crystal, symmetry, functional, result
SrLaN4, C2, r²SCAN+SOC, volume of the conventional unit cell 179.7 Å³; number of formula units Z 2
NiAgCu2, P3m1, EAM (force field), volume of the conventional unit cell (4 atoms) 53.33 Å³
BaSrMgTeO6, F-43m, r²SCANh, volume of the conventional unit cell 514.4 Å³; number of atoms in the cell 40
Li2IrI3Br3, P1, rVV10, volume of the conventional unit cell (Z = 1) 254.9 Å³
Ca2LaCP, P4mm, WC, volume of the conventional unit cell (Z = 1) 123.1 Å³; volume per atom 24.62 Å³
SrAu2Zn, R-3m, SevenNet-l3i5 (machine-learned potential), "volume of the conventional unit cell (hexagonal axes, 12 atoms) 289.0 Å³; volume per atom 24.08 Å³"
V3Mo3Ge2, R32, PBEsol, "volume of the conventional unit cell (hexagonal axes, 24 atoms) 332.0 Å³"
Ag3Pd, I4/mmm, r2SCAN, volume of the conventional unit cell (8 atoms) 132.8 Å³
AuZnH2, P4/mmm, PBEsol, volume of the conventional unit cell 47.19 Å³; number of formula units Z 1; volume per atom 11.80 Å³
silver, -, PBEsol, volume of the conventional unit cell 66.77 Å³; number of atoms in the cell 4
Hg4BeTe5, Imm2, MACE-MPA-0+D3(BJ) (machine-learned potential), volume of the conventional unit cell (Z = 2) 643.7 Å³
BiSbTeSe2, R3m, r²SCAN+rVV10, volume of the conventional unit cell (hexagonal axes) 451.2 Å³; number of atoms in the cell 15; volume per atom 30.08 Å³
Sr2PdO3, Immm, r2SCAN, volume of the conventional unit cell 180.8 Å³; number of formula units Z 2; volume per atom 15.07 Å³
CaSc2SnO6, R3, r2SCAN, volume of the conventional unit cell (hexagonal axes) 373.0 Å³; number of atoms in the cell 30
Na2ZnSiSe4, I-42m, r2SCAN, volume of the conventional unit cell (16 atoms) 363.7 Å³
Sc4S, R-3m, PET-MAD-S 1.6 (machine-learned potential), volume of the conventional unit cell (hexagonal axes) 342.0 Å³; number of formula units Z 3